Calculated properties

According to r2SCAN+rVV10 shifted to the HSE06 gap, C10H10FNO3S in #2 has a refractive index at long wavelengths of 1.77, an electronic permittivity of 3.14, a refractive index at 589 nm of 1.85, a birefringence at long wavelengths of 0.370, a birefringence at 589 nm of 0.434 and an onset of direct absorption at 1 per μm of 2.50 eV.